First-principles data

With HSE06, we obtain for CrScLa2S6 (#14) an electronic dielectric constant of 7.35, a refractive index n of 2.71, a birefringence of 0.072, a below-gap reflectance of 0.213 and a high-frequency polarizability α∞ of 35.1 Å³ per formula unit.
With r2SCAN, we obtain for Al2Au3Cu (#12) an average interband contribution to Im(ε) in the 800–2500 nm range of 46.
With r2SCAN+rVV10, we obtain for fluorite-type PrH2(110) on a rhombohedral GaBO3(10-14) substrate a d_min (film–substrate) of 1.79 Å and an interfacial dipole energy of -2.64 eV.
With r2SCAN, we obtain for Zn2SrNa2S4 (#12) a 3d orbital population per Zn atom (occupied states) of 10, an occupied Zn 3d band center relative to the valence band maximum of -6.10 eV, a 3p orbital population per S atom (occupied states) of 5.3 and an occupied S 3p band center relative to the valence band maximum of -1.71 eV.